First-principles data

Al1 Re2 (space group No. 139) | vdW-DF-cx | volume of the conventional unit cell 85.02 Å³ | number of formula units Z 2
ordered WNbS1.5Se2.5 (space group No. 6) | GFN1-xTB (tight binding) | volume of the conventional unit cell 209.7 Å³ | number of atoms in the cell 12 | volume per atom 17.47 Å³
Ir1 La1 O3 (space group No. 62) | r²SCAN+rVV10 | volume of the conventional unit cell 252.4 Å³ | number of atoms in the cell 20
double perovskite Ba2ZnWO6 | DFT (PBEsol) | volume of the conventional unit cell 529.5 Å³ | number of formula units Z 4 | volume per atom 13.24 Å³
Ti5Pt (space group Cmmm) | DFT (PBEsol) | volume of the conventional unit cell 190.4 Å³ | number of formula units Z 2 | volume per atom 15.87 Å³
Lu6MnAs2 (space group P-62m) | DFT (PBEsol) | volume of the conventional unit cell 197.7 Å³ | number of formula units Z 1 | volume per atom 21.97 Å³
Fe3Pt4Cu (space group P4/mmm) | DFT (r2SCAN) | volume of the conventional unit cell 110.6 Å³ | number of atoms in the cell 8
ScAlCO (space group P63mc) | MACE-MPA-0 (machine-learned potential) | volume of the conventional unit cell (Z = 2) 93.49 Å³ | volume per atom 11.69 Å³
Zn2TiSnO6 (space group R3) | PET-OMat-S+D3(BJ) (machine-learned potential) | volume of the conventional unit cell (hexagonal axes) 328.7 Å³ | number of atoms in the cell 30
NdMn6Si6 (space group P6/mmm) | DFT (PBE) (remark: doubtful) | volume of the conventional unit cell 174.5 Å³ | number of atoms in the cell 13
ordered Mg0.25Cd0.75S (space group No. 160) | mBEEF | volume of the conventional unit cell (hexagonal axes) 599.3 Å³ | number of atoms in the cell 24
HfNiGe (space group P4/nmm) | MACE-MPA-0 (machine-learned potential) | volume of the conventional unit cell 94.75 Å³ | number of atoms in the cell 6